{"compound": "MgCu2GeTe4", "space_group": "No. 121", "system": "(001) face", "method": "RPBE", "remark": "relaxed again to a volume 8% larger than its try's", "Ead of C using RPBE [eV]": 4.68}